| compound | symmetry | method | result |
|---|---|---|---|
| Cd₂S₅TeZn₄ | P3 | hybrid DFT (HSE06) | volume of the conventional unit cell (12 atoms) 276.6 Å³ |
| Ag₆AlBi | Pmm2 | PET-MAD-S 1.6 (machine-learned potential) | unit-cell volume (8 atoms) 150.0 Å³ |
| MoCu2 | I4/mmm | MS2 | volume of the unit cell (6 atoms) 75.84 Å³ |
| LaCu2AsP | I4mm | SCAN | unit cell volume 176.7 Å³; number of formula units Z 2; volume per atom 17.67 Å³ |
| CsCl-type CuSc | - | AM05 | cell volume V 32.74 Å³; number of atoms in the cell 2 |
| Mg4Nb2O9 | P-3c1 | r2SCAN+rVV10 | cell volume V (Z = 2) 320.4 Å³ |
| MgSe₃Zn₂ | P3̄m1 | DFT (r2SCAN) | conventional cell volume 232.2 Å³; number of formula units Z 2; volume per atom 19.35 Å³ |
| Br₄CuFe | P4̄2c | hybrid DFT (HSE06) | volume of the conventional unit cell (Z = 2) 431.5 Å³ |
| La₂Se₃ | R3̄c | DFT (r2SCAN) | unit cell volume (hexagonal axes) 1010 Å³; number of formula units Z 6 |
| Cd₂Cl₆Zn | P3̄1m | r2SCAN+D4 | unit cell volume (Z = 1) 202.4 Å³; volume per atom 22.49 Å³ |
| Bi₃SbSe₃Te₃ | Cm | PET-OMAD-S (machine-learned potential) | unit cell volume (Z = 2) 606.3 Å³ |
| Pb3S2Se | P-3m1 | DFT (PBEsol) | cell volume (12 atoms) 318.0 Å³ |